Computed values

Compound	Space group	Theory	Result
CrRh4	I4/m	AM05	cell volume V 130.1 Å³; number of atoms in the cell 10
half-Heusler LiCdN	F-43m	LDA	cell volume V (Z = 4) 144.6 Å³; volume per atom 12.05 Å³
Pb6SeS5	C2/m	PET-OMat-S (machine-learned potential)	unit cell volume (Z = 2) 661.5 Å³; volume per atom 27.56 Å³
Tl2Cu2HfSe4	C222	r2SCAN+rVV10	unit cell volume 445.3 Å³; number of formula units Z 2
Sr4MgRh6Sb6	Im-3m	r2SCAN	conventional cell volume 759.9 Å³; number of atoms in the cell 34
Ta3W2Ti	Cmm2	r2SCAN+rVV10	unit cell volume 203.5 Å³; number of formula units Z 2
Ga2GeTe4	P212121	r2SCAN+rVV10	cell volume V (Z = 4) 843.6 Å³
SnO2	P42/nmc	PET-OMat-S (machine-learned potential)	volume of the conventional unit cell 71.53 Å³; number of formula units Z 2
ordered Cd0.5Zn0.5O	Cm	PBEsol	unit cell volume (8 atoms) 111.5 Å³
La3InGa	Fmmm	LDA	unit cell volume (40 atoms) 1137 Å³
Nb3W2Mo	P4/mmm	PBEsol	volume of the conventional unit cell 98.28 Å³; number of atoms in the cell 6
Ta3SiC	Cmcm	MACE-MPA-0 (machine-learned potential)	unit cell volume 284.4 Å³; number of formula units Z 4
Pb3VBr8	R-3m	r2SCAN+U+rVV10	volume of the conventional unit cell (hexagonal axes) 1198 Å³; number of atoms in the cell 36
InGaSSe	P3m1	MACE-MPA-0+D3(BJ) (machine-learned potential)	volume of the conventional unit cell 207.0 Å³; number of atoms in the cell 8
BiMgO3	Pnma	r2SCAN	volume of the unit cell 237.8 Å³; number of formula units Z 4
Al2Se3	R-3m	r2SCAN+D4	cell volume V (hexagonal axes) 324.3 Å³; number of formula units Z 3
SrAg2Sb2	P4/nmm	r2SCAN+rVV10	volume of the unit cell 257.3 Å³; number of atoms in the cell 10; volume per atom 25.73 Å³
ordered Sr0.5Ca0.5Ga2H2	P-3m1	r2SCAN	cell volume V 149.5 Å³; number of atoms in the cell 10
ordered GeI0.5Cl3.5	Cm	r2SCAN+D4	unit cell volume 648.8 Å³; number of atoms in the cell 20
Sc3Al	Pm-3m	PBEsol	unit cell volume 83.61 Å³; number of formula units Z 1; volume per atom 20.90 Å³
Sr2AgO2I2	I4/mmm	r2SCAN+rVV10	unit cell volume 341.9 Å³; number of atoms in the cell 14; volume per atom 24.42 Å³
ZrAgGa	Amm2	HSE03	unit cell volume 110.3 Å³; number of atoms in the cell 6; volume per atom 18.39 Å³
Ta2AuAl	Cmm2	PBEsol	volume of the unit cell 134.1 Å³; number of formula units Z 2
Zn4NiAu	P4/mmm	r2SCAN	unit cell volume 82.07 Å³; number of atoms in the cell 6; volume per atom 13.68 Å³
NbAs	P63/mmc	PBE	unit cell volume (4 atoms) 70.91 Å³; volume per atom 17.73 Å³
BaPdAs2	Cmcm	HSE06	unit cell volume (Z = 4) 372.9 Å³; volume per atom 23.31 Å³
SrIrGe3	I4mm	r2SCAN	unit-cell volume 202.7 Å³; number of atoms in the cell 10
MgZnO2	Pmn21	WC	cell volume 94.72 Å³; number of formula units Z 2
rock-salt AgCl	Fm-3m	MACE-MPA-0 (machine-learned potential)	conventional cell volume 178.1 Å³; number of atoms in the cell 8; volume per atom 22.27 Å³
MgCdGe	F-43m	r2SCAN+D3(BJ)-ATM+SOC	unit cell volume (Z = 4) 259.8 Å³
TaFeNi2	P4/mmm	r2SCAN	unit-cell volume 48.80 Å³; number of formula units Z 1
ordered CdS0.5Te0.5	P3m1	Stillinger-Weber (force field)	unit cell volume 116.5 Å³; number of atoms in the cell 4